Computed values

## WFe2Al in Fm-3m, #225
r2SCAN results
remark: not the ground state
unit cell volume (16 atoms): 197.2 Å³
volume per atom: 12.33 Å³

## Th2Pt5In4 in P3m1, #156
r2SCAN results
unit-cell volume: 241.2 Å³
number of atoms in the cell: 11

## cubic perovskite barium metaplumbate
PET-MAD-S 1.6 (machine-learned potential) results
cell volume V (5 atoms): 79.32 Å³

## LiBaSrO6At in F-43m, #216
PET-MAD-S 1.6 (machine-learned potential) results
conventional cell volume (Z = 4): 552.3 Å³

## Zr3SbS8 in R-3m
r2SCAN+rVV10 results
cell volume V (hexagonal axes): 849.6 Å³
number of formula units Z: 3
volume per atom: 23.60 Å³

## yttrium pentaphosphide in P21/m, #11
r2SCAN+rVV10 results
unit cell volume: 242.5 Å³
number of formula units Z: 2

## aluminium oxyhydroxide in Pmn21, #31
BEEF-vdW results
cell volume V: 59.28 Å³
number of atoms in the cell: 8

## Ca5S4Se in C2/m
r2SCAN results
unit-cell volume: 475.8 Å³
number of atoms in the cell: 20